When I-42d SiO2(100) grown on 1L-WSe2 is calculated with r²SCAN+rVV10 (remark: an idealized interface; this method failed its lab check), the inverse interfacial capacitance density at fixed ionic positions is 9.6 m²/F and the interface contribution to EOT (frozen ions) is 3.3 Å.
When P42/nmc ZrO2(001) on Fm-3m ZrN(100) is calculated with r²SCAN+rVV10 (remark: carriers leaked into the film; an idealized interface; this method failed its lab check), the inverse interfacial capacitance density at fixed ionic positions is -2.1 m²/F and the interface contribution to EOT (frozen ions) is -0.7 Å.